Ge$_{0.9}$Hf$_{0.1}$O$_{2}$ on GaN by dielectric-dependent PBE0 (remark: a learned potential made the glass) => calculated electronic band gap of the insulating layer 6.754 eV
Dy$_{0.7}$Ge$_{0.3}$O$_{1.65}$ on 4H-SiC by dielectric-dependent PBE0 (remark: a learned potential made the glass; 4f levels left out) => calculated electronic band gap of the insulating layer 5.719 eV